compound & symmetry & case & method & median optical transition energy [eV] \\
\hline
β-MoSi$_{2}$ & - & -1% axial strain in the [11$\bar{2}$0] direction & Hartree-Fock & 9.857 \\
Ba2MgSeO6 & Fm-3m & - & DFT-LDA & 8.966 \\